MoP₂(111) covered by FeCo(110) | r2SCAN+rVV10 | ideal work of separation 3.36 J m⁻² | smallest cross-interface atomic separation 2.22 angstrom | Φ(film) − Φ(substrate) 0.11 eV
UBr4Cl (P-1) | r2SCAN+rVV10 shifted to the HSE06 gap | index of refraction at 50° to the a-axis for a wavelength of 589 nm 2.08 | principal refractive index at 589 nm (axis nearly normal to the ab plane) 2.12 | refractive index at 589 nm in a direction 25° from the b axis 2.14
cubic Mg-Ti-Zn compound MgTiZn₂ (Fm-3m) | PET-MAD-S 1.6 (machine-learned potential) | longitudinal sound velocity v_l (polycrystalline) 4.876 km s⁻¹ | v_t (polycrystal) 2.623 km s⁻¹ | elastic Debye temperature θ_D 346.4 K
orthorhombic CdSnSbP (I2₁2₁2₁) | r2SCAN + spin-orbit coupling (remark: The undoped crystal's own electrons and holes change the coefficient by 10 μV/K or more up to 10¹⁸ per cm³ at 300 K, up to 10¹⁹ at 600 K and up to 10²⁰ at 900 K, and the second set's often at heavier doping and lower temperature too. Those values, of which some even have their sign reversed, hang on the gap, and on giving electrons and holes the same relaxation time. r2SCAN usually makes a gap too narrow. HSE06 gives these bands a gap of 0.28 eV) | undoped thermopower at 300 K with ∇T along a -76 μV/K | undoped thermopower at 600 K with ∇T along a -62 μV/K | undoped thermopower at 900 K with ∇T along a -66 μV/K | undoped thermopower at 300 K with ∇T along b -76 μV/K | undoped thermopower at 600 K with ∇T along b -58 μV/K | undoped thermopower at 900 K with ∇T along b -66 μV/K
cubic Sc-Mg-Au-Ga compound ScMgAuGa (F-43m) | r²SCAN | average Bader volume of Sc 11.4 Å³ | average Bader volume of Mg 5.9 Å³ | average Bader volume of Au 30.8 Å³ | average Bader volume of Ga 24.8 Å³
orthorhombic CsMoO₂(PO₄) (Fddd) | r²SCAN | closest P–O contact distance 1.52 angstrom | closest Mo–O contact distance 1.70 angstrom | closest Cs–O contact distance 3.00 angstrom
orthorhombic scandium zirconium phosphide (Sc₄ZrP₅) (Immm) | r²SCAN | interband contribution to ε_2 at 3 eV 12 | interband contribution to ε_2 at 5 eV 9.8
tetragonal MgBeSi₂As₄ (I-4) | r²SCAN | bulk modulus K 73 GPa
Ca2NiRh3 (R-3m) | r²SCAN (remark: metallic, and in good metals electrons carry most of the heat) | B/G 2.34 | longitudinal sound velocity v_L 5.26 km s⁻¹ | transverse wave speed c_T 2.74 km s⁻¹ | average sound velocity 3.07 km s⁻¹ | Debye characteristic temperature 356 K | lower limit of lattice thermal conductivity 0.91 W/(m·K)
orthorhombic magnesium zinc sulfide (Mg₂ZnS₃) (Fdd2) | r2SCAN, without spin-orbit coupling, over all directions | electron band mass 0.27 m_0
tetragonal yttrium scandium magnesium carbide (Y₂ScMgC) (P4/mmm) | r²SCAN | mean Bader charge on yttrium atoms 1.38 e | mean Bader charge on scandium atoms 1.32 e | mean Bader charge on magnesium atoms -1.59 e | mean Bader charge on carbon atoms -2.49 e
tetragonal strontium platinum oxide (SrPt₂O₄) (I4₁/a) | HSE06 | calculated energy gap including spin-orbit interaction 0.00 eV
tetragonal Al₃PAs₂ (I-4m2), -2% biaxial strain in the (001) plane | r²SCAN | a-axis length 3.887 angstrom | c lattice constant 17.12 angstrom | ρ_calc 3.360 g/cm3 | nearest-neighbor distance averaged over all atoms 2.402 angstrom | shortest As–neighbor distance in the first coordination shell 2.430 angstrom | longest As bond length in the first coordination shell 2.430 angstrom
tetragonal ordered Mg₀.₇₅Zn₀.₂₅In₃ (P4/mmm) | r²SCAN | real part of the dielectric function at 633 nm -44 | ε_2 at 633 nm 14
monoclinic calcium molybdenum nitride (CaMoN₃) (C2/m), electrons in the conduction band | r2SCAN + spin-orbit coupling (remark: The undoped crystal's own electrons and holes change the coefficient by 10 μV/K or more up to 10¹⁹ per cm³ at 900 K, and the second set's often at heavier doping and lower temperature too. Those values hang on the gap, and on giving electrons and holes the same relaxation time. r2SCAN usually makes a gap too narrow. HSE06 gives these bands a gap of 1.73 eV) | peak relaxation-time-normalized power factor at 300 K 25 ×10¹⁰ W/(m K² s) | peak relaxation-time-normalized power factor at 600 K 35 ×10¹⁰ W/(m K² s) | peak relaxation-time-normalized power factor at 900 K 36 ×10¹⁰ W/(m K² s)
monoclinic barium nickel germanide (Ba₂Ni₅Ge₄) (C2/m) | r²SCAN | worst-axis resistivity scaling figure of merit ρ_0 × λ 44.9 ×10⁻¹⁶ Ω m²
SrCu4As2 (R-3m), (10-11) surface | r2SCAN+rVV10 | γ_surf 1.02 J m⁻²
Tl2MnSb2Se6 (C2/m) | r2SCAN+rVV10 | closest Mn–Se contact distance 2.60 angstrom | closest Sb–Se contact distance 2.81 angstrom | closest Tl–Se contact distance 3.16 angstrom
MoAlSb (I4mm) | r²SCAN | solar absorptivity of the opaque material 51 % | luminous transmittance T_lum for a 10 nm thin film 15 % | hyperbolic spectral bandwidth Δ(ħω) 0.00 eV | absorptive part ε_2 of the interband dielectric function averaged from 800 to 2500 nm 5.8
tetragonal C₁₄H₄N₂O₈Zn₂ (P4₂/mnm) | r2SCAN+rVV10 | principal EFG component V_zz at the Zn site 5.40 ×10²¹ V/m² | quadrupole asymmetry parameter for zinc 0.97 | Zn NQCC (absolute value) 15.9 MHz | highest zero-field quadrupole resonance frequency of the Zn nuclei 4.24 MHz | principal EFG component V_zz at the N site -7.05 ×10²¹ V/m² | quadrupole asymmetry parameter for nitrogen 0.28
celestine (SrSO4) (Pnma), interstitial Cu, in the growth that favours it most | r2SCAN with HSE06 band edges | formation energy in the +2 charge state with the Fermi level at the valence band maximum -2.70 eV | formation energy in the +1 charge state with the Fermi level at the valence band maximum -1.00 eV | formation energy in the 0 charge state with the Fermi level at the valence band maximum 5.16 eV | formation energy in the -1 charge state with the Fermi level at the valence band maximum 9.40 eV
monoclinic molybdenum oxide (Mo₈O₂₃) (P2/c) | r2SCAN+U and PBEsol+U | strongest infrared line wavenumber 657 cm^-1 | integrated IR intensity (strongest peak) 14926 km/mol | ΣI_IR 61766 km/mol | highest polar longitudinal optical phonon frequency 1011 cm^-1
orthorhombic Ta-W-Ir compound TaWIr₂ (Pmmm) | r²SCAN | CIE L* 78 | a* -3 | b* value -4 | C* 4
orthorhombic lutetium tantalum oxide (Lu₃TaO₇) (Cmcm) | HSE06 | calculated band gap E_g 4.97 eV
RbPuF4 (Pnma) | r2SCAN+U | energy above hull (E_hull) 0.0 meV per atom | ρ_calc 6.90 g/cm3
TlH2PO4 (P21/c) | r²SCAN | hole eff. mass (6° from bc-plane normal) 1.9 m_0 | b-axis hole mass m_h,b 2.4 m_0 | hole effective mass at 6° from the c axis 3.7 m_0
Zn3Fe3(AsO4)4 (P21/c) | r2SCAN+U | energy above hull (E_hull) 48 meV per atom | ρ_calc 4.68 g/cm3
Cs4Te3SeS2 (P1) | r2SCAN+rVV10 | volume 38.7 Å³ per atom
cubic Sr₂TiGeO₆ (Fm-3m) | r²SCAN | shear elastic modulus 127 GPa | Young's modulus (Y) 312 GPa | Poisson's ratio 0.23 | ρ_calc 5.69 g/cm3 | bulk modulus B 194 GPa | universal anisotropy index (5G_V/G_R + K_V/K_R − 6) 0.08
monoclinic Nb-Rh-Ir compound NbRh₆Ir₂ (C2/m) | r²SCAN | unscreened Drude ħω_p 4.59 eV | minimum unscreened plasma energy over polarizations 4.02 eV | lowest plasmon frequency 9.54 eV | localized surface plasmon resonance quality factor −ε_1/ε_2 at 633 nm 0.58 | solar absorptivity of the opaque material 23 % | luminous transmittance T_lum for a 10 nm thin film 10 %
orthorhombic samarium iridium silicide (Sm₃Ir₂Si₂) (Cmcm) | r²SCAN (remark: metallic, and in good metals electrons carry most of the heat) | B/G 2.16 | longitudinal sound velocity v_L 4.34 km s⁻¹ | transverse wave speed c_T 2.33 km s⁻¹ | average sound velocity 2.60 km s⁻¹ | Debye characteristic temperature 281 K | lower limit of lattice thermal conductivity 0.66 W/(m·K)
monoclinic ordered W₀.₂₅Mo₀.₇₅ (C2/m) | r²SCAN | volume 15.7 Å³ per atom